| Compound | Symmetry | Case | Theory | Remark | Result |
|---|---|---|---|---|---|
| RaGa2GeS6 | P1 | - | r²SCAN | - | electron effective mass 1.50 m_0 |
| monoclinic Ti$_3$Ca$_2$O$_8$ | C2/m | titanium-on-calcium antisite defect | r2SCAN with HSE06 band edges | further charges may be stable | PL band width W(300 K) for electron capture by the +3 state 0.82 eV |
| tetragonal Ga$_5$HfSc$_4$ | P4/mmm | - | r²SCAN | - | calculated VBM–CBM gap 0.00 eV |
| NiB–3C-SiC (001) interface | - | - | r2SCAN with HSE06 band edges | this method failed its lab check | n-type SBH 0.55 eV; p-type SBH 1.68 eV |
| trigonal VMoS$_3$Se | P3m1 | - | optB88-vdW | doubtful: it includes the strain energy of another functional's geometry | heat of formation -1.02 eV per atom |
| Ag2CdSnS4 | Pc | interstitial H | r2SCAN+rVV10 with HSE06 band edges | - | charge-state transition level (+1/-1) referenced to the VBM 1.29 eV; charge-state transition level (+1/-1) under the CBM 0.29 eV |
| monoclinic Na$_5$LiFe$_2$C$_2$O$_{14}$P$_2$ | Pm | - | r2SCAN+U shifted to the HSE06 gap | - | refractive index along the b axis at 589 nm 1.57; refractive index along the a axis at 589 nm 1.63; refractive index along the c axis at 589 nm 1.65 |
| In2Si2TeS5 | Cm | - | rVV10 | - | electron effective mass 0.16 m_0 |
| F-43m GaSb(110) on R-3m RbYS2(10-14) | - | - | r2SCAN+rVV10 with HSE06 band edges | - | valence band offset ΔE$_v$ (positive if lower in RbYS$_2$) 1.92 eV; conduction band offset ΔE$_c$ (positive if lower in RbYS$_2$) -0.69 eV |
| triclinic C$_4$H$_2$O$_3$Cl$_2$ | P-1 | - | HSE06 | - | calculated VBM–CBM gap 4.65 eV |
| monoclinic BaSbF | P2$_1$/m | - | r2SCAN+rVV10 | - | C$_{11}$ 58.3 GPa; C$_{12}$ 34.2 GPa; C$_{13}$ 27.5 GPa; C$_{22}$ 68.7 GPa; C$_{23}$ 33.5 GPa; C$_{33}$ 82.1 GPa |
| orthorhombic Fe$_5$B$_2$ | Cmmm | - | r²SCAN | - | mean Fe Bader volume 10.7 Å³; mean B Bader volume 7.3 Å³ |
| cubic indium sesquioxide | - | oxygen-site vacancy | r2SCAN with HSE06 band edges | further charges may be stable | number of unpaired electrons in the +2 charge state 0.00; number of unpaired electrons in the +1 charge state 1; number of unpaired electrons in the 0 charge state 0.00 |
| o-silicon diphosphide | Pnma | at 300 kelvin | r2SCAN+rVV10 | - | a-axis κ$_{ph}$ within one 100 nm crystallite 6.7 W/(m·K); b-axis κ$_{ph}$ within one 100 nm crystallite 39 W/(m·K); intragrain lattice thermal conductivity along c for a grain size of 100 nm 1.1 W/(m·K) |
| Ta2O5 | C2/m | -1.5% biaxial strain in the (010) plane | HSE06 | - | electron effective mass 0.68 m_0 |
| monoclinic MgNa$_2$O$_2$ | P2$_1$/c | - | r²SCAN | - | calculated VBM–CBM gap 3.02 eV |
| monoclinic Bi$_2$In$_2$RbCs$_5$As$_2$ | C2/m | (100)-oriented surface | r2SCAN+rVV10 | - | VBM depth below vacuum 2.15 eV |
| triclinic Ag$_6$SeSF$_2$ | P1 | - | HSE06 with spin–orbit coupling | - | Seebeck coefficient along the most conductive principal axis at 900 K without doping -160 uV/K; zero-doping Seebeck coefficient at 900 K in the second most conductive principal direction -339 uV/K; thermoelectric power of the undoped crystal along its least conducting principal axis at 900 K -538 uV/K |
| Ag2ZnSnTe4 | I-42m | - | r2SCAN+rVV10 | - | interband ε$_2$ at 3 eV 7.1; interband ε$_2$ at 5 eV 9.6 |
| tetragonal InLa$_5$Te$_4$ | I4/m | - | r2SCAN+rVV10 | - | CIELAB lightness 63; colour parameter a* 3; colour coordinate b* 17; colour coordinate C* (CIELAB) 17 |
| hexagonal ZnRb$_6$S$_4$ | P6$_3$mc | - | r2SCAN+rVV10 | - | electron DOS effective mass 0.41 m_0; N$_c$ at 300 K 6.6e+18 per cm³; energy offset of the second conduction band from the first 1.16 eV; m$_h$* 7.3 m_0; density of states effective mass of holes 9.4 m_0; effective density of states in the valence band at 300 K 7.2e+20 per cm³ |
| La3YNi8 | R3m | - | r²SCAN | metallic, and in good metals electrons carry most of the heat | Pugh ratio (K/G) 3.23; speed of longitudinal sound waves 4.37 km s⁻¹; transverse acoustic velocity 2.04 km s⁻¹; mean sound speed 2.30 km s⁻¹; Debye characteristic temperature 272 K; κ$_{min}$ 0.74 W/(m·K) |
| rhombohedral AcBr$_2$F | R3m | - | r2SCAN+rVV10 | - | energy above the convex hull 14 meV per atom; cohesive energy 5.05 eV per atom; volumetric mass density 5.86 g/cm^3; heat of formation with spin-orbit effects included -3.123 eV per atom |
| triclinic hafnium titanate | P1 | - | r²SCAN | - | √⟨u_a²⟩ of Hf at 298 K 0.065 angstrom; rms vibrational amplitude of Hf in the b direction at 298 K 0.066 angstrom; root mean square atomic displacement (Hf, ∥ c, 298 K) 0.065 angstrom; √⟨u_a²⟩ of Ti at 298 K 0.068 angstrom; rms vibrational amplitude of Ti in the b direction at 298 K 0.067 angstrom; root mean square atomic displacement (Ti, ∥ c, 298 K) 0.065 angstrom |
| KSb2Cl7 | P-1 | 121Sb Mössbauer spectrum | r2SCAN+rVV10 | - | site-averaged isomer shift δ$_{IS}$ (rel. to InSb) -7.95 mm/s |
| monoclinic ScTlF$_4$ | C2/c | - | r²SCAN | - | heat of formation -3.50 eV per atom |
| tetragonal Pd$_3$MnCa$_2$Ge$_4$ | P-4m2 | - | r²SCAN | - | C$_{11}$ 125 GPa; C$_{12}$ 54.7 GPa; C$_{13}$ 85.0 GPa; C$_{33}$ 134 GPa; C$_{44}$ 34.0 GPa; C$_{66}$ 26.5 GPa |
| TaRuPtCu | F-43m | 99Ru Mössbauer spectrum | r²SCAN | - | Ru IS vs. Ru metal -0.35 mm/s; Ru quadrupole coupling constant 0.00 mm/s |
| rhombohedral Cu$_2$PtIr | R-3m | - | r²SCAN | - | energy width of the spin-wave spectrum 221 meV |
| tetragonal Ba$_2$OSe | P4/nmm | - | BEEF-vdW | - | average volume per atom 30.6 Å³ per atom |
| substitutional N on the Ge site at the NiGe(010)/Ge(001) interface | - | 1.55×10¹⁴/cm² | HSE06 | another sort of site lies lower; an idealized interface; the same calculation in r2SCAN failed its lab check | interfacial segregation energy (Ge bulk reference) -1.82 eV; segregation energy E$_{seg}$ from the NiGe interior -2.47 eV; energy to move the dopant from the germanium interior to the NiGe interior 0.65 eV |
| amorphous SiO2/HfO2 with an oxide layer of 75% Ba and 25% Be | - | - | r²SCAN | a learned potential made the glass | thickness added by the inserted layer 2.60 angstrom; E$_{form}$ per cation w.r.t. crystalline oxide -1.17 eV |